First-principles data

Task: estimate the r²SCAN result for B1 MgSe.
Answer: cell volume V (Z = 4) 163.1 Å³ and volume per atom 20.39 Å³